formula, method, shear modulus [GPa], Young's modulus [GPa]
triclinic NiV2O6, r2SCAN+U+rVV10, 64, 162